DFT results

In2Sn2S5 in C2/m, #12 by r2SCAN+rVV10 => unit cell volume (18 atoms) 450.9 Å³
MgIn6As4Se4 in P-42m by r2SCAN+rVV10 => conventional cell volume (15 atoms) 422.7 Å³
Cd2Ge2As3P in C2, #5 by r2SCAN => unit cell volume 392.3 Å³, number of formula units Z 2, volume per atom 24.52 Å³
Si3N4 in C2/m, #12 by r2SCAN => volume of the conventional unit cell 1264 Å³, number of formula units Z 16, volume per atom 11.29 Å³
NaGaSe2 in I-42d by r2SCAN => volume of the conventional unit cell (16 atoms) 422.6 Å³, volume per atom 26.41 Å³
Mn4Pt3Ni in P4/mmm, #123 by PBEsol => unit cell volume (Z = 1) 110.3 Å³
ZnSnO3 in R32, #155 by rigid-ion Morse (force field) => cell volume V (hexagonal axes, 30 atoms) 334.3 Å³
SnSiO4 in Cmmm, #65 by LDA => volume of the conventional unit cell 118.2 Å³, number of formula units Z 2
CdI2-type MgI2 by r2SCAN+D3(BJ) => volume of the unit cell 103.3 Å³, number of atoms in the cell 3
Hf3ZrS8 in P-4m2, #115 by PBE => volume of the conventional unit cell 246.4 Å³, number of atoms in the cell 12
NiTe3 in Pnnm, #58 by r2SCAN+rVV10 => unit cell volume 400.0 Å³, number of formula units Z 4, volume per atom 25.00 Å³
TiTa2W2C5 in Imm2 by PBEsol => unit cell volume (Z = 2) 209.2 Å³, volume per atom 10.46 Å³
CuSbSn in F-43m, #216 by LDA => unit cell volume (12 atoms) 261.9 Å³
Ba2Ag2ZnO2Te2 in I4/mmm, #139 by r2SCAN => cell volume V 401.0 Å³, number of atoms in the cell 18
Bi2PbTiO6 in Pmm2, #25 by SCAN => volume of the unit cell 168.0 Å³, number of formula units Z 1
LiHf4Zn2Al17 in Cmmm, #65 by r2SCAN => unit-cell volume (Z = 2) 787.7 Å³
TaVB in P42/mnm, #136 by r2SCAN => unit cell volume (12 atoms) 152.5 Å³
SrLa2O2F4 in I4/mmm by HSE06 => volume of the unit cell (18 atoms) 267.6 Å³, volume per atom 14.87 Å³
MoNb2N3 in P63/mmc, #194 by PBEsol => volume of the conventional unit cell 122.8 Å³, number of atoms in the cell 12, volume per atom 10.24 Å³
Li7Ag2Ta15O44 in R3 by r2SCAN => unit-cell volume (hexagonal axes, Z = 3) 2440 Å³, volume per atom 11.96 Å³
RhAgCu5Ta in P4/mmm, #123 by PBEsol (remark: doubtful: the cells may differ in a second way, such as a distortion that only some of them made, so their differences needn't come from the stated change) => cell volume V (8 atoms) 105.8 Å³, volume per atom 13.23 Å³
TiGa2Al in I-4m2, #119 by PBEsol => unit cell volume 122.3 Å³, number of formula units Z 2
RbPb2YF8 in Pmmm by r2SCAN => unit-cell volume (Z = 1) 202.7 Å³
NbV3O4 in P2, #3 by r2SCAN+U => unit cell volume 82.08 Å³, number of atoms in the cell 8
monoclinic SrCrO4 by r2SCAN+D4 => cell volume V (24 atoms) 339.6 Å³, volume per atom 14.15 Å³
Y2ZnSb4 in P-4m2, #115 by PET-MAD-S 1.6 (machine-learned potential) => conventional cell volume 184.6 Å³, number of formula units Z 1
β-FeSO4 by r2SCAN+U => unit-cell volume 286.1 Å³, number of atoms in the cell 24
NaSrLaWReO8(AsO4) in I-4, #82 by HSE06 => cell volume (72 atoms) 1009 Å³
Ge in P43212, #96 by r2SCAN => volume of the conventional unit cell (12 atoms) 251.5 Å³, volume per atom 20.96 Å³
NaCrSe2 in R-3m, #166 by r2SCAN+rVV10 => volume of the unit cell (hexagonal axes, 12 atoms) 244.8 Å³
TiO2-II in Pbcn, #60 by Buckingham (force field) => conventional cell volume (Z = 4) 120.1 Å³
BaSrHf2O6 in Amm2, #38 by SevenNet-l3i5+D3(BJ) (machine-learned potential) (remark: doubtful) => cell volume (20 atoms) 285.8 Å³